Calculated properties

With MACE-MPA-0 (machine-learned potential), we obtain for AuSn2 (Pnnm, no. 58) (remark: doubtful: it relaxed to a cell whose proportions differ from the given one's by over 8%) a lowest q = 0 optical phonon frequency ν_opt (minus sign if imaginary) of 36.06 cm-1.
Calculations on BaPbF6 (R-3m) with r2SCAN meta-GGA yield a G-modulus of 21.7 GPa, a Young's modulus of 57.6 GPa, a Poisson's ratio (μ) of 0.32, a mass density of 6.00 g/cc, a B of 54.4 GPa and a universal anisotropic index of 1.1.
With r2SCAN+rVV10 with HSE06 band edges, we obtain for MoSTe on phosphorene a conduction band step from phosphorene to MoSTe of 0.511 eV.
Calculations on AcH2Br (P-3m1, no. 164) with r2SCAN+rVV10 yield a number of 6d electrons per actinium atom in filled states of 1.8, a number of 5f electrons per actinium atom in filled states of 0.4, a mean energy of the filled actinium 5f states measured from the valence band edge of -1.58 eV, a number of 1s electrons per hydrogen atom in filled states of 1.1, a mean energy of the filled hydrogen 1s states measured from the valence band edge of -1.74 eV and a number of 4p electrons per bromine atom in filled states of 5.3.